Computed values

Calculations on L12 LuPt3 (space group Pm-3m) with LAK yield a cell volume of 69.68 Å³ and a number of atoms in the cell of 4.
Calculations on Cu$_6$SbAsSe$_8$ (space group Amm2) with r²SCAN yield a unit cell volume of 705.2 Å³, a number of atoms in the cell of 32 and a volume per atom of 22.04 Å³.
Calculations on MoB2O6 (space group Cm) with r²SCAN yield a conventional cell volume of 237.2 Å³ and a number of atoms in the cell of 18.
Calculations on CoPt$_2$ (space group Cmcm) with MEAM (force field) yield a unit-cell volume (Z = 4) of 168.9 Å³ and a volume per atom of 14.07 Å³.
Calculations on Al6AsP2Sb3 (space group Cm) with PET-OMat-S (machine-learned potential) yield a conventional cell volume of 618.3 Å³ and a number of atoms in the cell of 24.
Calculations on cubic perovskite caesium calcium bromide with PBE yield a volume of the unit cell (Z = 1) of 192.2 Å³.
Calculations on GeTe (germanium monotelluride) (space group R$\bar{3}$m) with r²SCAN+D4 yield a unit cell volume (hexagonal axes, Z = 6) of 346.6 Å³.
With HSE06, we obtain for Rb$_2$LiScF$_6$ (space group Fm$\bar{3}$m) a unit cell volume of 590.0 Å³ and a number of atoms in the cell of 40.
Calculations on Fe$_2$TaSi (space group Fm$\bar{3}$m) with r²SCAN yield a conventional cell volume of 198.6 Å³, a number of formula units Z of 4 and a volume per atom of 12.41 Å³.
With MACE-MPA-0 (machine-learned potential), we obtain for Zn$_4$ZrP$_2$Sb$_2$ (space group P4/mmm) a cell volume V of 200.8 Å³ and a number of atoms in the cell of 9.
Calculations on Nd$_4$N$_3$S (space group Pm$\bar{3}$m) with r²SCAN+rVV10 yield a unit cell volume (Z = 1) of 150.1 Å³.
Calculations on LaRhBC (space group P4/nmm) with vdW-DF-cx yield a unit cell volume of 116.5 Å³, a number of formula units Z of 2 and a volume per atom of 14.56 Å³.